Simulation summary

Within r2SCAN+rVV10, Sb2Si3O9 (P63/m) is found to have a density ρ of 4.18 g/cm3, a signed distance to the hull of all other phases (positive above) of -4 meV per atom and an E_coh of 5.75 eV/atom.

The (11-20) face of Pb₂STe (#166) (8.7 Å film) was studied in GGA-PBE, where its valence band maximum below the vacuum level equals 4.68 eV.